{"formula": "orthorhombic CsFeSnSe3", "sg": "Fmmm", "xc": "r2SCAN+rVV10", "unit cell volume (Z = 8) [Å³]": 1462}
{"formula": "Ag3Sb", "sg": "Pm-3m", "xc": "DFT (r2SCAN)", "unit cell volume (4 atoms) [Å³]": 77.12}
{"formula": "rhombohedral Cs2NaIrF6", "sg": "R-3m", "xc": "DFT (r2SCAN)", "unit cell volume (hexagonal axes, 60 atoms) [Å³]": 1048}
{"formula": "Ca3Zn3Te2O12", "sg": "Ia-3d", "xc": "DFT (r2SCAN)", "unit cell volume (160 atoms) [Å³]": 1989}
{"formula": "rhombohedral Cd2Mg4S5Se", "sg": "R3m", "xc": "LDA+U", "unit cell volume (hexagonal axes) [Å³]": 834.7, "number of atoms in the cell": 36, "volume per atom [Å³]": 23.18}
{"formula": "monoclinic Ga2AlAsS3", "sg": "Cm", "xc": "DFT (LDA)", "unit cell volume [Å³]": 299.9, "number of formula units Z": 2}
{"formula": "monoclinic SnPd2SbBi2", "sg": "Cm", "xc": "DFT-PBEsol", "unit cell volume (Z = 2) [Å³]": 290.9, "volume per atom [Å³]": 24.24}
{"formula": "Ag2SbXeF11", "sg": "C2/c", "xc": "r2SCAN+rVV10", "unit cell volume (60 atoms) [Å³]": 920.4, "volume per atom [Å³]": 15.34}
{"formula": "zinc blende indium bismuthide", "xc": "HISS", "unit cell volume (8 atoms) [Å³]": 300.1, "volume per atom [Å³]": 37.51}
{"formula": "Ta4SnC2Se", "sg": "P-6m2", "xc": "DFT-PBEsol", "unit cell volume (Z = 1) [Å³]": 118.9, "volume per atom [Å³]": 14.86}
{"formula": "rhombohedral Pt4Pd", "sg": "R-3m", "xc": "PET-OMAD-S (machine-learned potential)", "unit cell volume (hexagonal axes, 15 atoms) [Å³]": 223.3}
{"formula": "trigonal TiSi2C3", "sg": "P3m1", "xc": "TM", "unit cell volume [Å³]": 66.96, "number of atoms in the cell": 6, "volume per atom [Å³]": 11.16}
{"formula": "rhombohedral K4LaTb3Se8", "sg": "R-3m", "xc": "r2SCAN+rVV10", "unit cell volume (hexagonal axes, Z = 3) [Å³]": 1414}
{"formula": "tetragonal Li2GaBSe4", "sg": "I-4", "xc": "hybrid DFT (HSE06)", "unit cell volume [Å³]": 330.9, "number of formula units Z": 2}
{"formula": "monoclinic ordered W0.5Mo0.5Si2", "sg": "C2/m", "xc": "DFT-PBE", "unit cell volume [Å³]": 163.9, "number of atoms in the cell": 12, "volume per atom [Å³]": 13.66}
{"formula": "tetragonal YAlSbAsO8", "sg": "I-4m2", "xc": "DFT (r2SCAN)", "unit cell volume [Å³]": 291.9, "number of atoms in the cell": 24}